Computed values

DFT (r2SCAN) gives Hf3Mo3As2P [#189] a permittivity at 633 nm (ε1) of 19 and a permittivity at 633 nm (ε2) of 20. DFT (r2SCAN) predicts that VCoRhGa [F-43m] has a permittivity at 633 nm (ε1) of 30 and a permittivity at 633 nm (ε2) of 22. DFT (r2SCAN) gives CoSb2 [#58] a permittivity at 633 nm (ε1) of 23 and a permittivity at 633 nm (ε2) of 22. DFT (r2SCAN) predicts that LaRh2P2 [#129] has a permittivity at 633 nm (ε2) of 17. DFT (r2SCAN) gives LaZr4S8 [#166] a permittivity at 633 nm (ε1) of 6.2 and a permittivity at 633 nm (ε2) of 0.55. DFT (r2SCAN) predicts that YMgNi2Ge2 [#164] has a permittivity at 633 nm (ε1) of -1.5 and a permittivity at 633 nm (ε2) of 11. DFT (r2SCAN) gives Sc4RhZn [#216] a permittivity at 633 nm (ε1) of 2.3 and a permittivity at 633 nm (ε2) of 26. DFT (r2SCAN) predicts that Hf5SnGe2 [#140] has a permittivity at 633 nm (ε1) of 4.8 and a permittivity at 633 nm (ε2) of 16. DFT (r2SCAN) gives Sc2Ir3Si [#194] a permittivity at 633 nm (ε1) of 3.4 and a permittivity at 633 nm (ε2) of 23. DFT (r2SCAN) predicts that La3Pd7Ag2 [R-3m] has a permittivity at 633 nm (ε1) of -1.4 and a permittivity at 633 nm (ε2) of 21. DFT (r2SCAN) gives SrPtZn11 [#12] a permittivity at 633 nm (ε1) of -14 and a permittivity at 633 nm (ε2) of 20. DFT (r2SCAN) gives Nb4As3 [#63] a permittivity at 633 nm (ε1) of 0.88 and a permittivity at 633 nm (ε2) of 21. DFT (r2SCAN) predicts that Fe5Ge [P-3m1] has a permittivity at 633 nm (ε1) of -5.6 and a permittivity at 633 nm (ε2) of 17. r2SCAN+rVV10 gives SrAl [R-3m] a permittivity at 633 nm (ε1) of -3.8 and a permittivity at 633 nm (ε2) of 15. DFT (r2SCAN) predicts that Zr4NiBi2 [I4/mcm] has a permittivity at 633 nm (ε1) of 4.1 and a permittivity at 633 nm (ε2) of 16. DFT (r2SCAN) gives Sr2Ir3PtGe4 [#115] a permittivity at 633 nm (ε1) of -6.3 and a permittivity at 633 nm (ε2) of 11. DFT (r2SCAN) gives Y4Ni2AlGe4 [#12] a permittivity at 633 nm (ε1) of 6.4 and a permittivity at 633 nm (ε2) of 22. r2SCAN+rVV10 gives BaAuSb3 [#11] a permittivity at 633 nm (ε1) of -0.63 and a permittivity at 633 nm (ε2) of 16. DFT (r2SCAN) predicts that Y4Ag3In [R-3m] has a permittivity at 633 nm (ε1) of -1.2 and a permittivity at 633 nm (ε2) of 11. DFT (r2SCAN) gives Pt4GaSi [#123] a permittivity at 633 nm (ε1) of -7.3 and a permittivity at 633 nm (ε2) of 24. DFT (r2SCAN) gives Sr4NiZn3 [#25] a permittivity at 633 nm (ε1) of -8.3 and a permittivity at 633 nm (ε2) of 9.7. DFT (r2SCAN) predicts that La6Ga2N [#12] has a permittivity at 633 nm (ε1) of -3.3 and a permittivity at 633 nm (ε2) of 18. DFT (r2SCAN) predicts that CePd2Al2 [P4/nmm] has a permittivity at 633 nm (ε1) of -10 and a permittivity at 633 nm (ε2) of 14. DFT (r2SCAN) predicts that Rh3B2 [Fdd2] has a permittivity at 633 nm (ε1) of -3.2 and a permittivity at 633 nm (ε2) of 17. DFT (r2SCAN) gives Hf2RhAu6 [C2/m] a permittivity at 633 nm (ε1) of 5.1 and a permittivity at 633 nm (ε2) of 22. DFT (r2SCAN) gives Gd2Co2Al [#71] a permittivity at 633 nm (ε1) of -1.0 and a permittivity at 633 nm (ε2) of 20. DFT (r2SCAN) predicts that Zr3Pd4Zn4 [Immm] has a permittivity at 633 nm (ε1) of -7.6 and a permittivity at 633 nm (ε2) of 19. DFT (r2SCAN) gives Ti5Ru6Ga [#71] a permittivity at 633 nm (ε1) of 21 and a permittivity at 633 nm (ε2) of 32. DFT (r2SCAN) predicts that Zr2Zn [#63] has a permittivity at 633 nm (ε1) of -3.3 and a permittivity at 633 nm (ε2) of 21. DFT (r2SCAN) predicts that Mg4PdSb [#15] has a permittivity at 633 nm (ε1) of -4.2 and a permittivity at 633 nm (ε2) of 26. DFT (r2SCAN) gives PdCu4Zn4 [I4/mmm] a permittivity at 633 nm (ε1) of -14 and a permittivity at 633 nm (ε2) of 4.7. DFT (r2SCAN) gives Zr6Ru7Ga16 [#225] a permittivity at 633 nm (ε1) of -4.2 and a permittivity at 633 nm (ε2) of 20.